crystal; symmetry; theory; remark; ScAsO3–ScPO3 mixing energy (R3m endmembers as reference) [meV/atom]
Sc2AsPO6; R3m, no. 160; HSE06; doubtful: it includes the strain energy of another functional's geometry; 4.234